Computed values

r²SCAN+rVV10 with independent particles and HSE06's gap, at long wavelengths predicts that Ca10Sr5Li2Si4S18 in R-3m has a Δn(ω→0) in the IPA of 0.038 and an index of refraction n(λ → ∞) at the independent-particle level of 2.27.